We ran DFT (r2SCAN) on tetragonal Ti<sub>2</sub>Mn<sub>3</sub>NiC (#123) and found that its unit cell volume (Z = 1) is 86.03 Å³ and its volume per atom is 12.29 Å³.
We ran DFT (r2SCAN) on tetragonal Y<sub>5</sub>Ge<sub>2</sub>Sb (#140) and found that its unit cell volume (Z = 4) is 839.4 Å³ and its volume per atom is 26.23 Å³.
When hexagonal NiRhSi (#189) is calculated with DFT (r2SCAN), the cell volume V (Z = 3) is 107.8 Å³.
When RuCoGe2Si2 (R-3m, no. 166) is calculated with DFT (PBEsol), the cell volume V (hexagonal axes) is 261.4 Å³ and the number of atoms in the cell is 18.
We ran DFT (r2SCAN) on La2O3 (Pnma) and found that its unit-cell volume (Z = 4) is 317.0 Å³ and its volume per atom is 15.85 Å³.
When double perovskite Ba2MgWO6 (Fm-3m) is calculated with DFT (r2SCAN), the volume of the unit cell is 534.3 Å³ and the number of atoms in the cell is 40.
We ran DFT (LDA) on tetragonal TaAs (#109) and found that its unit cell volume (8 atoms) is 133.7 Å³.
We ran HSE06+D3 on monoclinic TiSn<sub>4</sub>Se<sub>10</sub> (#12) and found that its volume of the conventional unit cell (30 atoms) is 777.2 Å³.
We ran PBE+D3(BJ) on hexagonal WBiBr (#187) and found that its unit cell volume (Z = 2) is 135.7 Å³.
When tetragonal SiGeO<sub>4</sub> (#109) is calculated with rigid-ion Morse (force field), the unit cell volume is 213.5 Å³ and the number of formula units Z is 4.
When RuSe2 (Pa-3) is calculated with HSE06+D3, the unit cell volume (12 atoms) is 201.6 Å³.
When Si is calculated with r2SCAN+rVV10, the unit cell volume is 160.6 Å³ and the number of atoms in the cell is 8.